crystal & symmetry & functional & directionally averaged Drude plasma energy [eV] \\
\hline
LuZnSn & P63/mmc & r2SCAN, from the Fermi surface & 2.63 \\
Sc5Pt2 & C2/c & PBE, from the Fermi surface & 1.75 \\
V2MoB4 & Immm & PBE, from the Fermi surface & 4.98 \\
Ti3C2O2 & R-3m & r2SCAN+rVV10, from the Fermi surface & 2.12 \\
VW & Imma & r2SCAN, from the Fermi surface & 6.53 \\
WRuP & Pnma & r2SCAN, from the Fermi surface & 3.24 \\
NaNiCu3As2 & R3m & r2SCAN, from the Fermi surface & 4.00 \\
Na3N & R-3m & r2SCAN+rVV10, from the Fermi surface & 4.57 \\